DFT results

tetragonal GaAg₆Mg (No. 123) by r2SCAN → cell volume 137.3 Å³, number of atoms in the cell 8
monoclinic IrCu₃Ac₄O₁₂ (No. 12) by r2SCAN → unit cell volume 505.2 Å³, number of atoms in the cell 40